First-principles data

At the r2SCAN level, F1 S1 Sm1 in P4/nmm (at T = 300 K) shows an a-axis phonon thermal conductivity κ_ph of 5.8 W m-1 K-1, a κ_lat (b axis) of 5.8 W m-1 K-1 and a lattice part of the thermal conductivity along c of 4.8 W m-1 K-1.
According to r2SCAN, RuPSe in P21/c (at 300 K) has a κ_lat of 28 W m-1 K-1, an isotope-pure lattice thermal conductivity (LTC) of 30 W m-1 K-1, a κ_ph with boundary scattering for 100 nm grains of 13 W m-1 K-1, a phononic thermal diffusivity of 12 mm²/s, a constant-volume volumetric heat capacity ρc_v of 2.22 MJ/(m³ K) and a specific-heat-weighted anharmonic phonon linewidth in percent of frequency of 0.23.
At the r2SCAN level, rhombohedral CuScO₂ (at T = 300 K) shows an a-axis phonon thermal conductivity κ_ph of 20 W m-1 K-1, a κ_lat (b axis) of 20 W m-1 K-1 and a lattice part of the thermal conductivity along c of 30 W m-1 K-1.
According to r2SCAN+rVV10, Ba3 La1 S6 Y1 in R-3c (at T = 300 K) has an a-axis phonon thermal conductivity κ_ph of 1.4 W m-1 K-1, a κ_lat (b axis) of 1.4 W m-1 K-1 and a lattice part of the thermal conductivity along c of 2.3 W m-1 K-1.